Simulation summary

At the r2SCAN level, the Cd_Ag defect (site 4 of 6) in In2Ag3Au [P3m1] (sublattice concentration 1/24) shows an a-axis lattice constant of 3.052 angstrom, a c-axis length of 29.44 angstrom, an average of the 12 shortest interatomic distances from the doping site of 3.039 angstrom and a per-atom volume change ΔV/V0 of 0.408 %.